Within PET-OMAD-S (machine-learned potential), Ca3 Ga1 O1 (Pm-3m) is found to have a lowest zone-centre optic mode frequency (negative when imaginary) of 120.1 1/cm, a mean linear expansion coefficient α at 300 K of 17.44 ×10⁻⁶ K⁻¹, an average Grüneisen parameter at 300 K of 1.540, a molar heat capacity at constant pressure and 300 K of 118.25 J/(mol K) and an entropy at 298.15 K of 159.20 J/(mol K).

Within r²SCAN, C1 Hf1 Zr3 (Pm-3m) is found to have a lowest zone-centre optic mode frequency (negative when imaginary) of 128.9 1/cm, a mean linear expansion coefficient α at 300 K of 5.288 ×10⁻⁶ K⁻¹, an average Grüneisen parameter at 300 K of 1.083, a molar heat capacity at constant pressure and 300 K of 116.50 J/(mol K) and an entropy at 298.15 K of 165.35 J/(mol K).

GeSi3O8 (Cmmm) was studied in PBEsol, where its lowest zone-centre optic mode frequency (negative when imaginary) equals 200.4 1/cm, its mean linear expansion coefficient α at 300 K equals 4.497 ×10⁻⁶ K⁻¹, its average Grüneisen parameter at 300 K equals 1.218, its molar heat capacity at constant pressure and 300 K equals 179.8 J/(mol K) and its entropy at 298.15 K equals 114.50 J/(mol K).

Within PET-OMAD-S (machine-learned potential), La2AsSe (Pmmn) is found to have a lowest zone-centre optic mode frequency (negative when imaginary) of 47.79 1/cm, a mean linear expansion coefficient α at 300 K of 7.872 ×10⁻⁶ K⁻¹, an average Grüneisen parameter at 300 K of 1.167, a molar heat capacity at constant pressure and 300 K of 98.04 J/(mol K) and an entropy at 298.15 K of 171.24 J/(mol K).

Pt1 Rh1 Ru1 V1 (Pmmm) was studied in PET-OMAD-S (machine-learned potential), where its lowest zone-centre optic mode frequency (negative when imaginary) equals 87.30 1/cm, its mean linear expansion coefficient α at 300 K equals 8.458 ×10⁻⁶ K⁻¹, its average Grüneisen parameter at 300 K equals 2.436, its molar heat capacity at constant pressure and 300 K equals 95.44 J/(mol K) and its entropy at 298.15 K equals 124.24 J/(mol K).

Within PBEsol, Al4 In1 P5 (I-4) is found to have a lowest zone-centre optic mode frequency (negative when imaginary) of 106.2 1/cm, a mean linear expansion coefficient α at 300 K of 3.058 ×10⁻⁶ K⁻¹, an average Grüneisen parameter at 300 K of 0.463, a molar heat capacity at constant pressure and 300 K of 210.7 J/(mol K) and an entropy at 298.15 K of 233.3 J/(mol K).

As2 Fe1 (Pnnm) (at a pressure of 4 GPa) was studied in PET-OMAD-S (machine-learned potential), where its lowest zone-centre optic mode frequency (negative when imaginary) equals 114.5 1/cm, its mean linear expansion coefficient α at 300 K equals 7.620 ×10⁻⁶ K⁻¹, its average Grüneisen parameter at 300 K equals 1.413, its molar heat capacity at constant pressure and 300 K equals 68.13 J/(mol K) and its entropy at 298.15 K equals 77.88 J/(mol K). As measured, As2 Fe1 (Pnnm) at ambient pressure has a heat capacity of 74.1 J/(mol K) (323 K). As measured, As2 Fe1 (loellingite, Pnnm) at ambient pressure has a standard entropy of 80.06 J/(mol K) (298 K).

CaNbNO2 (P4mm) was studied in PBEsol, where its lowest zone-centre optic mode frequency (negative when imaginary) equals 126.6 1/cm, its average high-frequency dielectric constant equals 5.399, its average Grüneisen parameter at 300 K equals 0.261, its molar heat capacity at constant pressure and 300 K equals 97.75 J/(mol K), its entropy at 298.15 K equals 108.90 J/(mol K) and its directionally averaged long-wavelength refractive index equals 2.324.

Al2 S1 Te2 (Imm2) was studied in r²SCAN, where its lowest zone-centre optic mode frequency (negative when imaginary) equals 77.57 1/cm, its mean linear expansion coefficient α at 300 K equals 8.681 ×10⁻⁶ K⁻¹, its average Grüneisen parameter at 300 K equals 0.485, its molar heat capacity at constant pressure and 300 K equals 112.65 J/(mol K) and its entropy at 298.15 K equals 166.00 J/(mol K).

In1 Pd2 Pt1 (P4/mmm) was studied in r²SCAN, where its lowest zone-centre optic mode frequency (negative when imaginary) equals 108.4 1/cm, its mean linear expansion coefficient α at 300 K equals 12.28 ×10⁻⁶ K⁻¹, its average Grüneisen parameter at 300 K equals 2.621, its molar heat capacity at constant pressure and 300 K equals 101.36 J/(mol K) and its entropy at 298.15 K equals 161.60 J/(mol K).

HfNbC2 (P4/mmm) was studied in PBEsol, where its lowest zone-centre optic mode frequency (negative when imaginary) equals 192.6 1/cm, its mean linear expansion coefficient α at 300 K equals 5.599 ×10⁻⁶ K⁻¹, its α⊥c(300 K) equals 5.715 ×10⁻⁶ K⁻¹, its linear thermal expansion coefficient parallel to the c axis at 300 K equals 5.367 ×10⁻⁶ K⁻¹, its average Grüneisen parameter at 300 K equals 1.802 and its molar heat capacity at constant pressure and 300 K equals 75.44 J/(mol K).

Cu1 Ta3 (Pm-3n) was studied in PBEsol, where its lowest zone-centre optic mode frequency (negative when imaginary) equals 67.03 1/cm, its mean linear expansion coefficient α at 300 K equals 7.927 ×10⁻⁶ K⁻¹, its average Grüneisen parameter at 300 K equals 1.911, its molar heat capacity at constant pressure and 300 K equals 100.96 J/(mol K) and its entropy at 298.15 K equals 161.68 J/(mol K).